First-principles data

r²SCAN run on NaAuSe2 [P21/c] finished: cell volume (16 atoms) = 388.8 Å³